Q: What does r2SCAN give for Au<sub>3</sub>CuBa<sub>2</sub> in Fmmm?
A: The density of states at the Fermi level with spin-orbit coupling is 0.37 per eV per atom.

Task: estimate the r2SCAN result for Sc2IO6 in P42/mnm.
Answer: density of states at the Fermi level with spin-orbit coupling 0.33 per eV per atom

Q: What does r2SCAN give for SnPd<sub>7</sub> in Fm-3m?
A: The density of states at the Fermi level with spin-orbit coupling is 0.99 per eV per atom.

Task: estimate the r2SCAN result for Ba4Au3Sn in Pmm2.
Answer: density of states at the Fermi level with spin-orbit coupling 0.67 per eV per atom